Calculated properties

According to r²SCAN+SOC, Bi2 In3 (space group P-3m1) has a unit cell volume (Z = 1) of 166.0 Å³.

According to r²SCAN, Y2RhAuGa4 (space group Amm2) has a unit cell volume of 296.5 Å³ and a number of atoms in the cell of 16.

At the r²SCAN level, F6 Mo1 Pb1 (space group I4/m) shows a unit cell volume of 324.1 Å³ and a number of formula units Z of 2.

According to rVV10, Hf2 Mo1 S5 Se5 Ti2 (space group Cm) has a unit cell volume (30 atoms) of 669.8 Å³ and a volume per atom of 22.33 Å³.

At the PET-MAD-S 1.6 (machine-learned potential) level, Hf2 O8 Ti1 Zr1 (space group Cmm2) shows a unit cell volume of 289.7 Å³ and a number of atoms in the cell of 24.

At the r²SCAN level, Ir2 Os1 Ta3 V2 (space group Pmm2) shows a unit cell volume (Z = 1) of 123.7 Å³.

At the revPBE+D3(BJ) level, BaMgSeTe (space group R3m) shows a unit cell volume (hexagonal axes) of 359.4 Å³ and a number of atoms in the cell of 12.

At the r²SCAN level, Cu1 In1 S4 Si1 (space group I-4) shows a unit cell volume of 305.2 Å³ and a number of formula units Z of 2.